DFT results

Calculations on Ni3Pt5Si4 in I-42m (I-42m order with 58% unlike pairs) with HSE06 (remark: doubtful: it includes the strain energy of another functional's geometry) yield an energy relative to the I-42m ordering with 75% unlike pairs of 23.50 meV per atom.